Calculated properties

- CaIn2Sn6 (No. 12): DFT (r2SCAN) V/N 27 A^3/atom